Simulation summary

SrRuB (P4/nmm) | PBEsol with the coupling to phonons | Sommerfeld constant γ 5.55 mJ/(mol K²)
Rb$_{2}$LiAlF$_{6}$ (R$\bar{3}$m) | DFT (r2SCAN) (remark: without LO-TO splitting) | highest optical phonon frequency at Γ 652 cm-1
CrMoO$_{4}$ (I4$_{1}$md), transition: Curie | r2SCAN+U fit to orders, Monte Carlo | T$_{C}$ from J$_{ij}$ fitted to energies of spin configurations 212 K
CuAu-ordered CuGaSe$_{2}$ | DFT (r2SCAN) | mass density 5.55 g cm⁻³ | decomposition energy ΔE$_{d}$ (compound minus competing phases) 11 meV/atom | atomization energy per atom 3.51 eV per atom; vs expt.: CuGaSe2 (I-42d): cohesive energy = 3.456 eV per atom (mass spectrometry); CuGaSe2 (chalcopyrite, I-42d): density = 5.57 g/cm³ (X-ray density, X-ray diffraction)